Computed values

Formula & Symmetry & Method & Result \\
\hline
tetragonal Pb$_2$FeNbO$_6$ & #123 & PET-OMat-S (machine-learned potential) & unit cell volume (10 atoms) 133.2 Å³; volume per atom 13.32 Å³ \\
VRuCoPd & Pmmm & PET-OMat-S (machine-learned potential) & unit cell volume (4 atoms) 52.34 Å³; volume per atom 13.09 Å³ \\
rhombohedral nickel titanate (NiTiO$_3$) & #161 & r²SCAN+U & unit cell volume (hexagonal axes) 303.3 Å³; number of formula units Z 6 \\
hexagonal Mg$_2$NiGa & #194 & r2SCAN & cell volume (8 atoms) 132.0 Å³ \\
tetragonal NiCu$_2$Li & #123 & PET-OMat-S (machine-learned potential) & unit cell volume 45.68 Å³; number of atoms in the cell 4 \\
zinc-blende lithium iodide & - & LDA & unit cell volume 238.9 Å³; number of formula units Z 4 \\
GaCrO3 & C2/c & r²SCAN+U & cell volume V (Z = 8) 421.6 Å³ \\
zinc-blende ZnS & #216 & PBEsol & volume of the conventional unit cell (8 atoms) 153.8 Å³; volume per atom 19.23 Å³ \\